With PET-OMAD-S (machine-learned potential), we obtain for In5N2Sb3 (Imm2) a conventional cell volume of 461.0 Å³, a number of formula units Z of 2 and a volume per atom of 23.05 Å³.

Calculations on Ta₂NiPd₃Au₂ intermetallic (C222) with SevenNet-0 (machine-learned potential) yield a volume of the unit cell (Z = 2) of 252.7 Å³.

With r2SCAN+U, we obtain for MnY₂SbO₇ (Imma) a volume of the conventional unit cell (44 atoms) of 535.5 Å³.

With r2SCAN, we obtain for Ag₄SnSb (silver tin antimonide) (C2/m) a cell volume of 248.3 Å³ and a number of atoms in the cell of 12.

Calculations on V2Mn3CoSi2 (R3m) with optB88-vdW yield a unit cell volume (hexagonal axes) of 269.3 Å³ and a number of atoms in the cell of 24.

Calculations on Pd₄Ag₂Hg intermetallic (Immm) with HSE06 yield a volume of the unit cell of 230.0 Å³ and a number of atoms in the cell of 14.

Calculations on SrCa2P2 (P-3m1) with r2SCANh yield a unit cell volume (Z = 1) of 143.2 Å³ and a volume per atom of 28.64 Å³.

With r2SCAN, we obtain for NbW intermetallic (P4/nmm) a unit cell volume (8 atoms) of 134.2 Å³ and a volume per atom of 16.77 Å³.

With RPBE, we obtain for Ti₂P (titanium phosphide) (P-62m) a cell volume of 136.7 Å³ and a number of atoms in the cell of 9.

Calculations on VReP2 (P-3m1) with HSE06 yield a cell volume V (Z = 1) of 52.77 Å³.

With r2SCAN, we obtain for HfW₂N (hafnium tungsten nitride) (P4/nmm) a unit cell volume of 111.1 Å³ and a number of formula units Z of 2.

With BEEF-vdW, we obtain for FeIr3 (P4/mmm) a conventional cell volume of 56.22 Å³ and a number of formula units Z of 1.